First-principles data

HfSi2C3 in P63mc by GGA-PBEsol → volume of the conventional unit cell 144.4 Å³, number of atoms in the cell 12
Cu2HgSnS4 in Ama2, orthorhombic by GGA-PBEsol → volume of the conventional unit cell 670.8 Å³, number of atoms in the cell 32
LiLa2FeO6 in R-3 by optPBE-vdW (remark: not the ground state) → volume of the conventional unit cell (hexagonal axes, Z = 3) 346.0 Å³
GaAs5Se6Te3 in P3m1, trigonal by r2SCAN+D3(BJ) → volume of the conventional unit cell 364.0 Å³, number of formula units Z 1
Cu3AsSeS3 in Cm by HSE → volume of the conventional unit cell 307.4 Å³, number of atoms in the cell 16, volume per atom 19.21 Å³
Zn2SeTe in I-42d, tetragonal by PBEsol0 → volume of the conventional unit cell 398.9 Å³, number of formula units Z 4
YCoHfN3 in Cm by r²SCAN → volume of the conventional unit cell 331.2 Å³, number of formula units Z 4
CsMnSb in P4/nmm, tetragonal by PBE+U → volume of the conventional unit cell (6 atoms) 220.0 Å³, volume per atom 36.66 Å³
K2AuP in Cmcm, orthorhombic by PBE+D3 → volume of the conventional unit cell (Z = 4) 446.8 Å³
Nb4C3S in P3m1 by r²SCAN → volume of the conventional unit cell 99.12 Å³, number of atoms in the cell 8
In2PSb in Ima2, orthorhombic by r²SCAN → volume of the conventional unit cell 969.3 Å³, number of formula units Z 8, volume per atom 30.29 Å³
NbW5CN5 in Pm, monoclinic by r²SCAN → volume of the conventional unit cell 123.9 Å³, number of atoms in the cell 12, volume per atom 10.32 Å³